| Crystal | Symmetry | System | Method | Remark | Thermoelectric power at 900 K and a carrier density of 1e+18 cm⁻³ [uV/K] | Thermoelectric power at 900 K and a carrier density of 1e+19 cm⁻³ [uV/K] | Thermoelectric power at 900 K and a carrier density of 1e+20 cm⁻³ [uV/K] | Thermoelectric power at 900 K and a carrier density of 1e+21 cm⁻³ [uV/K] |
|---|---|---|---|---|---|---|---|---|
| hafnium trisulphide | Cmcm | hole transport | HSE06 + spin-orbit coupling | - | 726 | 528 | 337 | 174 |
| Cu3AsS4 | P-43m | electron carriers | HSE06 + spin-orbit coupling | - | 50 | 49 | 39 | -31 |
| Ba3Rh(CN)3 | P6_3/m | electron carriers | r2SCAN + spin-orbit coupling | The undoped crystal's own electrons and holes change the coefficient by 10 μV/K or more up to 10¹⁸ per cm³ at 600 K and up to 10¹⁹ at 900 K, and the second set's often at heavier doping and lower temperature too. Those values hang on the gap, and on giving electrons and holes the same relaxation time. r2SCAN usually makes a gap too narrow. HSE06 gives these bands a gap of 0.97 eV | -152 | -258 | -214 | -65 |
| BiInSe2 | R3m | hole transport | r2SCAN + spin-orbit coupling | The undoped crystal's own electrons and holes change the coefficient by 10 μV/K or more up to 10¹⁸ per cm³ at 300 K, up to 10¹⁹ at 600 K and up to 10²⁰ at 900 K, and the second set's often at heavier doping and lower temperature too. Those values hang on the gap, and on giving electrons and holes the same relaxation time. r2SCAN usually makes a gap too narrow. HSE06 gives these bands a gap of 0.20 eV | 41 | 116 | 248 | 119 |
| CsCuF4 | I4/mcm | hole transport | r2SCAN + spin-orbit coupling | The holes are so heavy that they may hop rather than move in bands, which the calculation assumes | 893 | 696 | 498 | 299 |
| antifluorite dirubidium telluride | - | hole transport | r2SCAN + spin-orbit coupling | The holes are so heavy that they may hop rather than move in bands, which the calculation assumes | 810 | 612 | 413 | 212 |
| Ca2SnTe3 | Immm | hole transport | r2SCAN + spin-orbit coupling | The undoped crystal's own electrons and holes change the coefficient by 10 μV/K or more up to 10¹⁸ per cm³ at 900 K, and the second set's often at heavier doping and lower temperature too. Those values hang on the gap, and on giving electrons and holes the same relaxation time. r2SCAN usually makes a gap too narrow. HSE06 gives these bands a gap of 1.51 eV | 677 | 496 | 297 | 92 |
| SmPdAs | P6_3mc | electron carriers | r2SCAN + spin-orbit coupling | The undoped crystal's own electrons and holes change the coefficient by 10 μV/K or more up to 10²¹ per cm³ at 300 K, up to 10²¹ at 600 K and up to 10²¹ at 900 K, and the second set's often at heavier doping and lower temperature too. Those values hang on the overlap, and on giving electrons and holes the same relaxation time. r2SCAN can close a real gap. In the DFT code and without spin-orbit coupling, HSE06 gives these bands no gap | -8 | -8 | -13 | -50 |
| KNO3 phase IV | Pnma | holes | HSE06 + spin-orbit coupling | The holes are so heavy that they may hop rather than move in bands, which the calculation assumes | 863 | 665 | 466 | 266 |
| Sr2Al2GeO7 | P2_1 | hole transport | r2SCAN + spin-orbit coupling | The holes are so heavy that they may hop rather than move in bands, which the calculation assumes | 818 | 620 | 421 | 222 |
| Bi2MgS4 | C2/m | electron carriers | r2SCAN + spin-orbit coupling | - | -652 | -455 | -257 | -82 |
| In2SiS3 | P-1 | electron carriers | r2SCAN + spin-orbit coupling | - | -688 | -491 | -296 | -118 |